{"compound": "SrNiCo2O6", "space_group": "Cmcm, no. 63", "method": "r2SCAN+U", "unit cell volume (Z = 4) [Å³]": 472.8}
{"compound": "grumiplucite (Bi2HgS4)", "method": "r2SCAN+D4", "unit cell volume [Å³]": 716.0, "number of formula units Z": 4, "volume per atom [Å³]": 25.57}
{"compound": "Sc3AuIn2", "space_group": "P4/mmm, no. 123", "method": "DFT (PBEsol)", "unit cell volume [Å³]": 125.0, "number of formula units Z": 1}
{"compound": "GdCu2Ge2", "space_group": "I4/mmm, no. 139", "method": "DFT (r2SCAN)", "unit cell volume [Å³]": 168.8, "number of atoms in the cell": 10}
{"compound": "RbCeCoSe3", "space_group": "Cmcm", "method": "r2SCAN+rVV10", "unit cell volume [Å³]": 690.5, "number of atoms in the cell": 24, "volume per atom [Å³]": 28.77}
{"compound": "Bi4Te5Se", "space_group": "C2/m, no. 12", "method": "r2SCAN+rVV10", "unit cell volume [Å³]": 700.0, "number of formula units Z": 2, "volume per atom [Å³]": 35.00}
{"compound": "Sc4ZrN5", "space_group": "I4/mmm, no. 139", "method": "DFT (r2SCAN)", "unit cell volume [Å³]": 230.0, "number of formula units Z": 2}
{"compound": "ReTcB4", "space_group": "C2/m", "method": "DFT (PBEsol)", "unit cell volume (24 atoms) [Å³]": 214.5}
{"compound": "ε-FeO(OH)", "method": "r2SCAN+U", "unit cell volume [Å³]": 66.48, "number of formula units Z": 2}
{"compound": "Ag2CdZn3Ga2S8", "space_group": "P1, no. 1", "method": "DFT (r2SCAN)", "unit cell volume [Å³]": 339.7, "number of atoms in the cell": 16}
{"compound": "MnP-type NiSi", "space_group": "Pnma, no. 62", "method": "DFT (r2SCAN)", "unit cell volume [Å³]": 95.22, "number of formula units Z": 4}
{"compound": "LiNiP3O9", "space_group": "R3, no. 146", "method": "r2SCAN+U", "unit cell volume (hexagonal axes) [Å³]": 595.1, "number of atoms in the cell": 42, "volume per atom [Å³]": 14.17}
{"compound": "TaW2MoS8", "space_group": "Pmm2, no. 25", "method": "rev-vdW-DF2", "unit cell volume (Z = 1) [Å³]": 218.4}
{"compound": "Au3Pb2Bi", "space_group": "P3m1", "method": "DFT (r2SCAN)", "unit cell volume (6 atoms) [Å³]": 157.2, "volume per atom [Å³]": 26.20}
{"compound": "PaV2O6", "space_group": "P-31m, no. 162", "method": "DFT (r2SCAN)", "unit cell volume (9 atoms) [Å³]": 104.6, "volume per atom [Å³]": 11.62}
{"compound": "Zr2C", "space_group": "P-3m1, no. 164", "method": "rMS-RPBEl", "unit cell volume [Å³]": 52.40, "number of atoms in the cell": 3}